{"compound": "nickel indium protactinium sulfide (NiInPaS3)", "space_group": "Cmcm", "method": "DFT (r2SCAN)", "E above hull [meV/atom]": 36, "cohesive energy of the solid [eV per atom]": 4.91, "crystal density [g/cm3]": 6.09, "ΔEf with SOC [eV per atom]": -1.198}
{"compound": "sodium zinc indium chloride (NaZn2InCl6)", "space_group": "C2/c", "method": "r2SCAN+rVV10", "E above hull [meV/atom]": 41, "cohesive energy of the solid [eV per atom]": 2.95, "crystal density [g/cm3]": 2.97}
{"compound": "C12H10CdN6O3", "space_group": "P-1", "method": "r2SCAN+rVV10", "E above hull [meV/atom]": 211, "cohesive energy of the solid [eV per atom]": 5.02, "crystal density [g/cm3]": 2.08}
{"compound": "Tl3LaTm2Te6", "space_group": "C2/m", "method": "r2SCAN+rVV10", "remark": "4f levels left out", "E above hull [meV/atom]": 5, "crystal density [g/cm3]": 7.42, "ΔEf with SOC [eV per atom]": -1.203}
{"compound": "ordered Rb1.5Na0.5CeTe3", "space_group": "C2/m", "method": "r2SCAN+rVV10", "E above hull [meV/atom]": 50, "cohesive energy of the solid [eV per atom]": 3.66, "crystal density [g/cm3]": 4.78, "ΔEf with SOC [eV per atom]": -1.384}
{"compound": "RbLi2(IO3)3", "space_group": "P21/c", "method": "DFT (r2SCAN)", "E above hull [meV/atom]": 0.0, "cohesive energy of the solid [eV per atom]": 3.23, "crystal density [g/cm3]": 4.26, "ΔEf with SOC [eV per atom]": -1.000}
{"compound": "thallium silver thorium bromide (TlAgThBr6)", "space_group": "P-31c", "method": "r2SCAN+rVV10", "E above hull [meV/atom]": 52, "cohesive energy of the solid [eV per atom]": 3.67, "crystal density [g/cm3]": 5.27, "ΔEf with SOC [eV per atom]": -1.345}
{"compound": "C24H20Cd2Cl2N12O2", "space_group": "P-1", "method": "r2SCAN+rVV10", "E above hull [meV/atom]": 258, "cohesive energy of the solid [eV per atom]": 4.92, "crystal density [g/cm3]": 1.91}